CsNpSe3 (space group Pm-3m)
functional: r²SCAN+rVV10
bulk modulus: 46 GPa

AuPO<sub>4</sub> (space group C2/c)
functional: r²SCAN
bulk modulus: 33 GPa

V<sub>2</sub>GaInO<sub>8</sub> (space group C2/m)
functional: SevenNet-l3i5 (machine-learned potential)
bulk modulus: 81 GPa

CuPt<sub>3</sub>Sc<sub>2</sub>Si<sub>4</sub> (space group P-4m2)
functional: r²SCAN
bulk modulus: 161 GPa